* V₆F₁₃ [P-1, #2]: r²SCAN+U shortest V–F distance 1.93 Å
* a-Zn–Ge–In–Sn–O (20.5 at.% Zn, 10.7 at.% Ge, 5.3 at.% In, 4.5 at.% Sn and 58.9 at.% O): r²SCAN+rVV10 (remark: a learned potential made the glass; this method failed its lab check; its conductivities tend to be low) κAF at 600 K 0.831 W/(m·K)
* Rh₅Ga₄Sn [P4/mmm, #123]: r2SCAN meta-GGA electric field gradient Vzz at Sn -11.4 ×10²¹ V/m², Sn-site field-gradient asymmetry parameter 0.00
* KAmGeS₄ [P2₁, #4]: r²SCAN+rVV10 electric field gradient Vzz at K 0.90 ×10²¹ V/m², K-site field-gradient asymmetry parameter 0.26, magnitude of CQ(K) 1.31 MHz, maximum potassium nuclear quadrupole resonance (NQR) frequency 0.660 MHz, electric field gradient Vzz at Ge -2.67 ×10²¹ V/m², Ge-site field-gradient asymmetry parameter 0.61